At the r2SCAN level, Nd(S2O7)(HSO4) in P2_1/c, no. 14 shows a zz component of the H electric-field-gradient tensor in its principal axis system of 2.93 ×10²¹ V/m², an asymmetry parameter of the electric field gradient at H of 0.15, a magnitude of CQ(H) of 0.203 MHz and a maximum hydrogen nuclear quadrupole resonance (NQR) frequency of 0.160 MHz.
According to r2SCAN, La2HfFe9 in R-3m, no. 166 has a zz component of the La electric-field-gradient tensor in its principal axis system of -17.9 ×10²¹ V/m², an asymmetry parameter of the electric field gradient at La of 0.00, a magnitude of CQ(La) of 89.0 MHz, a maximum lanthanum nuclear quadrupole resonance (NQR) frequency of 19.1 MHz, a zz component of the Hf electric-field-gradient tensor in its principal axis system of 20.7 ×10²¹ V/m² and an asymmetry parameter of the electric field gradient at Hf of 0.00.
According to r2SCAN, YTiCo2 in P4/mmm has a zz component of the Y electric-field-gradient tensor in its principal axis system of -10.1 ×10²¹ V/m², an asymmetry parameter of the electric field gradient at Y of 0.00, a zz component of the Ti electric-field-gradient tensor in its principal axis system of 2.77 ×10²¹ V/m², an asymmetry parameter of the electric field gradient at Ti of 0.00, a magnitude of CQ(Ti) of 16.5 MHz and a maximum titanium nuclear quadrupole resonance (NQR) frequency of 3.54 MHz.
According to r²SCAN+U, Cs3MnO3 in P-1, no. 2 has a zz component of the Mn electric-field-gradient tensor in its principal axis system of 4.53 ×10²¹ V/m², an asymmetry parameter of the electric field gradient at Mn of 0.23, a magnitude of CQ(Mn) of 36.1 MHz and a maximum manganese nuclear quadrupole resonance (NQR) frequency of 10.7 MHz.
At the r2SCAN level, YScAu2 in P4/mmm shows a zz component of the Y electric-field-gradient tensor in its principal axis system of -3.16 ×10²¹ V/m², an asymmetry parameter of the electric field gradient at Y of 0.00, a zz component of the Sc electric-field-gradient tensor in its principal axis system of 0.96 ×10²¹ V/m², an asymmetry parameter of the electric field gradient at Sc of 0.00, a magnitude of CQ(Sc) of 5.13 MHz and a maximum scandium nuclear quadrupole resonance (NQR) frequency of 1.10 MHz.
At the r2SCAN level, Ba2Au3Zn4Bi in P-4m2, no. 115 shows a zz component of the Ba electric-field-gradient tensor in its principal axis system of 1.94 ×10²¹ V/m², an asymmetry parameter of the electric field gradient at Ba of 0.07, a magnitude of CQ(Ba) of 11.1 MHz, a maximum barium nuclear quadrupole resonance (NQR) frequency of 5.54 MHz, a zz component of the Bi electric-field-gradient tensor in its principal axis system of -56.7 ×10²¹ V/m² and an asymmetry parameter of the electric field gradient at Bi of 0.00.
According to r2SCAN, Na3LiZn2H8 in P-3m1, no. 164 has a zz component of the Li electric-field-gradient tensor in its principal axis system of -0.031 ×10²¹ V/m², an asymmetry parameter of the electric field gradient at Li of 0.00, a magnitude of CQ(Li) of 0.030 MHz, a maximum lithium nuclear quadrupole resonance (NQR) frequency of 0.015 MHz, a zz component of the Zn electric-field-gradient tensor in its principal axis system of -4.13 ×10²¹ V/m² and an asymmetry parameter of the electric field gradient at Zn of 0.00.
According to r²SCAN+rVV10, Tb5CuBi3 in P-62m, no. 189 has a zz component of the Cu electric-field-gradient tensor in its principal axis system of -5.38 ×10²¹ V/m², an asymmetry parameter of the electric field gradient at Cu of 0.06, a magnitude of CQ(Cu) of 28.6 MHz and a maximum copper nuclear quadrupole resonance (NQR) frequency of 14.3 MHz.
According to r2SCAN, LaRhAl4Ge2 in P4/mmm, no. 123 has a zz component of the La electric-field-gradient tensor in its principal axis system of 4.69 ×10²¹ V/m², an asymmetry parameter of the electric field gradient at La of 0.00, a magnitude of CQ(La) of 23.4 MHz, a maximum lanthanum nuclear quadrupole resonance (NQR) frequency of 5.00 MHz, a zz component of the Rh electric-field-gradient tensor in its principal axis system of 2.47 ×10²¹ V/m² and an asymmetry parameter of the electric field gradient at Rh of 0.00.
According to r2SCAN, Hf2Pt2GaSb in I-42d has a zz component of the Hf electric-field-gradient tensor in its principal axis system of -7.32 ×10²¹ V/m², an asymmetry parameter of the electric field gradient at Hf of 0.97, a magnitude of CQ(Hf) of 597 MHz, a maximum hafnium nuclear quadrupole resonance (NQR) frequency of 115 MHz, a zz component of the Ga electric-field-gradient tensor in its principal axis system of -0.79 ×10²¹ V/m² and an asymmetry parameter of the electric field gradient at Ga of 0.00.
At the r2SCAN level, BaPtSeO6 in P312 shows a zz component of the Ba electric-field-gradient tensor in its principal axis system of -20.5 ×10²¹ V/m², an asymmetry parameter of the electric field gradient at Ba of 0.00, a magnitude of CQ(Ba) of 117 MHz, a maximum barium nuclear quadrupole resonance (NQR) frequency of 58.4 MHz, a zz component of the Se electric-field-gradient tensor in its principal axis system of 4.11 ×10²¹ V/m² and an asymmetry parameter of the electric field gradient at Se of 0.00.
According to r2SCAN, NiSnAs in P2_1/c, no. 14 has a zz component of the As electric-field-gradient tensor in its principal axis system of 12.8 ×10²¹ V/m², an asymmetry parameter of the electric field gradient at As of 0.56, a magnitude of CQ(As) of 96.3 MHz and a maximum arsenic nuclear quadrupole resonance (NQR) frequency of 50.6 MHz.
According to r²SCAN+rVV10, Ba(SCN)Cl·H2O in Pnma, no. 62 has a zz component of the Ba electric-field-gradient tensor in its principal axis system of 5.76 ×10²¹ V/m², an asymmetry parameter of the electric field gradient at Ba of 0.81, a magnitude of CQ(Ba) of 32.9 MHz, a maximum barium nuclear quadrupole resonance (NQR) frequency of 18.1 MHz, a zz component of the C electric-field-gradient tensor in its principal axis system of -3.48 ×10²¹ V/m² and an asymmetry parameter of the electric field gradient at C of 0.15.
At the r2SCAN level, ScTi2W in P4/mmm shows a zz component of the Sc electric-field-gradient tensor in its principal axis system of -1.71 ×10²¹ V/m², an asymmetry parameter of the electric field gradient at Sc of 0.00, a magnitude of CQ(Sc) of 9.12 MHz, a maximum scandium nuclear quadrupole resonance (NQR) frequency of 1.95 MHz, a zz component of the Ti electric-field-gradient tensor in its principal axis system of 1.58 ×10²¹ V/m² and an asymmetry parameter of the electric field gradient at Ti of 0.00.
According to r²SCAN+rVV10, Y4Bi2S9 in P-3c1, no. 165 has a zz component of the Bi electric-field-gradient tensor in its principal axis system of -1.19 ×10²¹ V/m², an asymmetry parameter of the electric field gradient at Bi of 0.00, a magnitude of CQ(Bi) of 12.1 MHz and a maximum bismuth nuclear quadrupole resonance (NQR) frequency of 2.02 MHz.
At the r2SCAN level, CsKCdF4 in I4mm, no. 107 shows a zz component of the Cs electric-field-gradient tensor in its principal axis system of -5.19 ×10²¹ V/m², an asymmetry parameter of the electric field gradient at Cs of 0.00, a magnitude of CQ(Cs) of 0.431 MHz, a maximum cesium nuclear quadrupole resonance (NQR) frequency of 0.092 MHz, a zz component of the K electric-field-gradient tensor in its principal axis system of -0.41 ×10²¹ V/m² and an asymmetry parameter of the electric field gradient at K of 0.00.